r²SCAN run on tantalum monoboride in Pnma finished: magnetic moment = 0.00 μB per formula unit
HISS run on CrAgBaTe3 in P21/m (remark: other calculations of this phase find no net moment) finished: net moment m per formula unit = 3.0 Bohr magnetons
r²SCAN run on Ru2Sr7O12 in Pbam finished: net magnetic moment = 0.00 μB per formula unit
r²SCAN run on SnV in I4/mmm finished: net moment per formula unit = 0.00 μB
r²SCAN run on AgAlSiSe4 in I-4 finished: net moment per formula unit = 0.00 μB
HSE06+D3 run on HgGeO3 in R-3 finished: magnetic moment per formula unit = 0.00 μB
HSE run on CuLa3GeSe7 in P63 finished: total spin moment per formula unit = 0.00 μB
r²SCAN run on VW2TiO8 in Cm (remark: another spin order may be lower) finished: magnetic moment per formula unit = 1.38 μB
r²SCAN+rVV10 run on NbSiCl8 in C2/m finished: net moment per formula unit = 0.00 μB
PBEsol+U run on RuNiSmGe2 in I-4m2 (remark: doubtful: the cell isn't fully relaxed; another spin order may be lower) finished: net moment = 5.32 μB/formula unit
rVV10 run on tetravanadium heptoxide in P-1 finished: total spin moment = 6.00 μB/formula unit
r²SCAN+rVV10 run on Re3KO2N4 in Cm finished: net magnetic moment = 0.00 μB per formula unit
r²SCANh run on LiNa2Sb in P63/mmc finished: magnetic moment = 0.00 μB per formula unit
GGA-PBEsol run on Zn2MnTi3N in Fd-3m finished: net moment m per formula unit = 1.84 Bohr magnetons
r²SCAN run on BaSiBi in P-1 finished: total spin moment per formula unit = 0.00 μB
GGA-PBEsol run on Sc4O in Cmce (remark: the magnetic order is undecided) finished: net magnetic moment = 1.42 μB/formula unit
r²SCAN run on GaHfMgScB5 in P-3m1 finished: net moment m per formula unit = 0.00 Bohr magnetons
GGA-PBEsol run on NiPtFe2 in R-3m (remark: another spin order may be lower) finished: total spin moment per formula unit = 6.30 μB
HSE run on GaMg2AgS4 in I-42m finished: magnetic moment = 0.00 μB per formula unit
r²SCAN run on τ7-Al3Fe2Si3 finished: magnetic moment per formula unit = 0.00 μB
r²SCAN+rVV10 run on BiCuTlCl6 in C2 (remark: other calculations of this phase find no net moment) finished: net moment per formula unit = 1.00 μB
r²SCAN+U run on Mn2Li2O5 in C2 finished: total spin moment = 6.00 μB per formula unit
HSE run on V12HfCa3O32 in C2/m (remark: the magnetic order is undecided) finished: net moment = 6.00 μB/formula unit
GGA-PBEsol run on Al3Ni2Co3Ti2 in P4mm finished: total spin moment per formula unit = 0.37 μB
r²SCAN run on PtCa in P4/mmm finished: net magnetic moment = 0.00 μB per formula unit
GGA-PBE run on Ba2LaFeO6 in Fm-3m (remark: other calculations of this phase find no net moment) finished: magnetic moment per formula unit = 3.0 μB
r²SCAN+U run on NiAgF5 in C2/c finished: net magnetic moment = 0.00 μB per formula unit
PW91 run on CuMn3O4 in R-3m (remark: another spin order may be lower) finished: total spin moment = 13.25 μB/formula unit
BEEF-vdW run on iron sesquioxide in R-3c (remark: doubtful: the run may have ended in a false, metastable or unconverged electronic or spin state; other calculations of this phase find no net moment) finished: net magnetic moment = 2.0 μB/formula unit
HISS run on NbSmNaKO5 in P4/nmm (remark: other calculations of this phase find no net moment) finished: total spin moment = 5.00 μB/formula unit
HSE run on In2CuPd2Ti in P-3m1 finished: total magnetic moment per formula unit = 0.00 μB
revPBE run on FeCo in Amm2 finished: magnetic moment per formula unit = 4.32 μB